Computed values

Within DFT-PBEsol, TiAu2Zn in P4/mmm (on the lattice of ScAu2Zn) is found to have a direction-averaged ρλ of 10.45 10⁻¹⁶ Ω m², a basal-plane resistivity scaling figure of merit (ρ$_{0λ}$) of 10.11 10⁻¹⁶ Ω m² and a ρλ figure of merit for c-axis transport of 11.22 10⁻¹⁶ Ω m².